DFT results

[DFT-r2SCAN] AgPdInO4 (#74): phonon contribution to the Helmholtz free energy (T = 50 K) = 60 meV per atom, phonon contribution to the Helmholtz free energy (T = 100 K) = 58 meV per atom, phonon contribution to the Helmholtz free energy (T = 200 K) = 47 meV per atom, phonon contribution to the Helmholtz free energy (T = 298 K) = 28 meV per atom, phonon contribution to the Helmholtz free energy (T = 600 K) = -67 meV per atom, phonon contribution to the Helmholtz free energy (T = 1000 K) = -250 meV per atom
[a dielectric-dependent hybrid+SOC] KTaxNb1−xO3 (x = 0.5)/barium titanate interface, (001) orientation, at the in-plane lattice constant of BaTiO3: VBM of KTa0.5Nb0.5O3 relative to BaTiO3 = -0.232 eV, calculated band gap of KTa0.5Nb0.5O3 = 3.287 eV, calculated band gap of BaTiO3 = 3.187 eV
[HSE06+SOC] ordered Mg0.25Hg0.25Zn0.5Se (#121), holes in the valence band: maximum S²σ/τ at 600 K for abs(S) ≥ 100 μV/K = 27 ×10¹⁰ W/(m K² s)
[DFT-r2SCAN] YRuSb2 (P4/nmm), (100) surface, 13.0 Å film: electronic density of states near the Fermi level (within about 0.2 eV) = 0.445 states/eV per atom
[DFT (LDA)] MgTiGa2 (#123): mean atomic volume = 15.6 Å3/atom
[DFT-r2SCAN] Pd2AuZn6 (#189): density of states at the Fermi level = 0.28 per eV per atom
[DFT-r2SCAN] NaBaHg6 (P-6m2): magnetic moment per atom = 0.00 μB/atom
[DFT-r2SCAN] TaRu2 (#62): calculated VBM–CBM gap = 0.00 eV
[r2SCAN+U+rVV10] RaCoCl4 (#141): conduction-band effective mass = 31.00 m₀
[DFT-HSE06] 2H-WSe2, nickel at an interstitial site (remark: further charges may be stable): ZPL (e⁻ capture at q = +1) = 0.96 eV, reorganization energy for electron capture by the q = +1 defect = 0.16 eV, average phonon energy for electron capture in charge state +1 = 25 meV, emission peak energy for radiative electron capture in charge state +1 = 0.80 eV
[DFT-r2SCAN] LaIr3Al5 (#62): partial DOS of La 5d states at E_F per eV and La atom = 0.53, partial DOS of La 4f states at E_F per eV and La atom = 0.081, partial DOS of Ir 5d states at E_F per eV and Ir atom = 0.38, partial DOS of Al 3p states at E_F per eV and Al atom = 0.31
[DFT-r2SCAN] InIrO4 (#109): mean In Bader volume = 11.4 Å³, mean Ir Bader volume = 11.7 Å³, mean O Bader volume = 11.9 Å³
[DFT-r2SCAN] Mg6Pt5Cu (P2/m): unscreened Drude plasma energy = 6.01 eV, lowest of the three principal unscreened plasma energies = 5.15 eV, lowest-energy plasmon = 15.73 eV, quasi-static Q_LSPR (−ε_1/ε_2) at 633 nm = 0.68, opaque-surface solar absorptance α_sol = 29 %, VLT (10 nm film) = 27 %
[DFT-r2SCAN] PdSc4Ge3O14 (R-3m), neutral O vacancy: change in net spin moment caused by a single vacancy = 0.00 μ_B
[r2SCAN+rVV10 and r2SCAN] W2SeS3 (P-6m2): effective LO phonon energy ħω_LO = 34 meV
[r2SCAN shifted to the HSE06 gap] Na2Cr2HfS6 (#12): n_∞ = 2.55, electronic dielectric constant = 6.48, refractive index at 589 nm = 2.80, long-wavelength Δn = 0.338, Δn at 589 nm = 0.511, direct absorption onset at α = 1 μm⁻¹ = 2.69 eV